Crystal & Space group & Method & σ_abs/V for a small spherical nanoparticle in water at λ = 400–700 nm [μm²/μm³] & σ_abs/V for a small spherical nanoparticle in water at λ = 700–1350 nm [μm²/μm³] \\
\hline
Nb5Ru6Cu & Immm, no. 71 & r2SCAN & 7.1 & 3.2 \\
La2YPt3Ge4 & P-4m2, no. 115 & r2SCAN & 16 & 6.6 \\
Sr2Al3 & Fdd2 & r2SCAN & 20 & 4.8 \\
Ba2Au2Al6Ge3 & I4mm, no. 107 & r2SCAN & 10 & 6.0 \\